Calculated properties

| Formula | Symmetry | Theory | Main component Vzz of the EFG tensor at P [×10²¹ V/m²] | Asymmetry parameter η of the P EFG tensor |
|---|---|---|---|---|
| Ir1 Mn1 P2 Sr1 | No. 119 | r²SCAN | -3.48 | 0.94 |